First-principles data

With mBEEF, we obtain for a neutral yttrium-site vacancy in Au1 Ba2 O6 Y1 (Fm-3m) (40 atoms/cell) a total spin magnetic moment of the cell of 3 μ_B and a maximum atom-resolved spin moment of 0.335 μ_B.

With r²SCAN+rVV10, we obtain for neutral antisite chromium on the cadmium sublattice in Cd1 Cr1 F6 (R-3) (32 atoms/cell) a total spin magnetic moment of the cell of 12 μ_B and a maximum atom-resolved spin moment of 2.582 μ_B.